Calculated properties

With r2SCAN+U, we obtain for GeO₉V₃ [P1̄, #2] a unit cell volume of 352.0 Å³, a number of atoms in the cell of 26 and a volume per atom of 13.54 Å³.
Calculations on Hf₃Sb₄Y₄Zr [C2/m, #12] with r2SCAN+rVV10 yield a unit cell volume of 595.9 Å³, a number of atoms in the cell of 24 and a volume per atom of 24.83 Å³.
Calculations on Mn5Pt [Cmmm] with MACE-MPA-0 (machine-learned potential) yield a unit cell volume (Z = 2) of 150.7 Å³ and a volume per atom of 12.55 Å³.
With r2SCAN+D3(BJ)-ATM, we obtain for O₈Sr₂Zr₃ [C2/m, #12] a unit-cell volume (26 atoms) of 397.3 Å³.
With PET-OMat-S (machine-learned potential), we obtain for BaMoBiO6 [P312] a unit cell volume of 157.0 Å³ and a number of formula units Z of 1.
Calculations on FNbO₃Sr [Cmc2₁, #36] with PBEsol yield a cell volume (Z = 4) of 341.3 Å³.
With r2SCAN+rVV10, we obtain for PdRuSn₂Ta₂ [I4̄2d, #122] a unit-cell volume of 469.6 Å³ and a number of atoms in the cell of 24.
With WC, we obtain for FNa₃O₄Se [P4̄3m, #215] a volume of the conventional unit cell (Z = 1) of 127.2 Å³.
With PBEsol, we obtain for Sr4AuAg3 [Pmm2] (remark: doubtful: it relaxed to a cell whose proportions differ from the given one's by over 8%) a unit cell volume (Z = 1) of 237.9 Å³.
Calculations on AgPrSn [P6₃mc, #186] with r2SCAN yield a unit cell volume (6 atoms) of 155.0 Å³.
With HSE06+D3, we obtain for AgAl₂P₅ [I4̄2m, #121] a unit-cell volume of 306.1 Å³ and a number of formula units Z of 2.
Calculations on Au₅HI₄ [I4/mmm, #139] with LDA yield a unit cell volume (Z = 2) of 571.4 Å³ and a volume per atom of 28.57 Å³.
With r2SCAN, we obtain for Cu₂Fe₄O₉Tl₄ [C2, #5] a cell volume (38 atoms) of 628.5 Å³.
With r2SCAN, we obtain for BaLa₂Ni₂O₁₂PbRu₂ [R3̄, #148] a conventional cell volume (hexagonal axes, Z = 6) of 1482 Å³ and a volume per atom of 12.35 Å³.
Calculations on Mo₆NiRu [Pm3̄, #200] with r2SCAN yield a volume of the unit cell (Z = 1) of 118.6 Å³ and a volume per atom of 14.82 Å³.
Calculations on HfO₆Pb₂Ti [Amm2, #38] with PBE yield a cell volume V of 278.3 Å³, a number of formula units Z of 2 and a volume per atom of 13.91 Å³.